Simulation summary

Formula & Space group & Case & Theory & Elastic Debye temperature θD [K] \\
\hline
La2PdPtGa2N2 & P-4m2, no. 115 & periodic 1/1 multilayer & PET-OMat-S (machine-learned potential) & 295.1 \\
HfSn2PtS8 & C2/m & - & GGA-PBEsol & 260.4 \\
AuAlSe2 & P42/m, no. 84 & - & LDA & 128.4 \\
Ba2CaNbS6 & C2/m, no. 12 & - & GGA-PBEsol & 229.0 \\